## tetragonal CaCe$_3$Co$_4$Si$_4$ (space group P4mm)
r2SCAN meta-GGA results
shear elastic modulus: 37 GPa
Young's modulus (Y): 94 GPa

## MgCrO4·5H2O (space group P-1)
r2SCAN+rVV10 results
Pugh's ductility index (B/G): 2.11
longitudinal sound velocity: 5.36 km s⁻¹
shear wave velocity: 2.89 km s⁻¹
average sound speed v$_{avg}$: 3.23 km s⁻¹
Debye temperature T$_D$: 466 K
κ$_{ph}$,min: 1.5 W/mK

## TiBe3 (space group R-3m)
r2SCAN meta-GGA results
N(E$_F$): 0.32 per eV per atom

## monoclinic NiF$_3$ (nickel trifluoride) (space group C2)
HSE06 hybrid DFT results
computed band gap: 2.11 eV

## KZn4(PO4)3 (space group Pccn)
HSE06 hybrid DFT results
computed minimum direct band gap: 5.56 eV
computed band gap with SOC: 5.56 eV

## a-Si$_{45}$N$_{55}$ (2.443 g/cm3)
r2SCAN with HSE06's shift results
remark: a learned potential made the glass; this method failed a lab check: refractive index
index of refraction (n) for 633 nm light: 1.989

## tetragonal La$_5$ZnAl$_4$ (space group P4/mmm)
r2SCAN meta-GGA results
450 nm reflectance: 69 %
550 nm reflectance: 59 %
633 nm reflectance: 58 %
650 nm reflectance: 59 %

## orthorhombic NdCoGa (space group Pnma)
r2SCAN meta-GGA results
K$_0$: 71 GPa

## α-dysprosium
DFT-LDA results
elastic stiffness constant C$_{33}$: 92.3 GPa
elastic stiffness constant C$_{44}$: 23.0 GPa
elastic stiffness constant C$_{66}$: 28.4 GPa
experiment: C33 = 78.6 GPa (single crystal), C44 = 24.3 GPa (hcp, single crystal, 298 K), C66 = 26.4 GPa (hexagonal, single crystal, 4.2 K)

## monolayer MoSSe (Se side down) contacted by Cu (110)
r2SCAN+rVV10 with HSE06 band edges results
remark: this method failed a lab check: a barrier's change between two contacts, against spectra
electron injection barrier: 0.701 eV
hole injection barrier: 1.25 eV

## orthorhombic WMo$_3$S$_4$Se$_4$ (space group Imm2), iron-on-molybdenum substitution (next to 3 S and 3 Se), 1 of 6 replaced
DFT (PBEsol) results
total magnetization of the cell: 2 μB
largest single-site spin moment (m$_{max}$): 2.030 μB

## tetragonal Hf$_3$ZrO$_8$ (space group I-42m), O 1s core level, reference: IrO2, in space group 136
r2SCAN meta-GGA results
core-level binding energy referenced to the VBM: 527.74 eV
core-electron binding energy shift (ΔCEBE): -2.26 eV
initial-state contribution to the core-level shift: -3.85 eV
final-state contribution to the CLS: 1.59 eV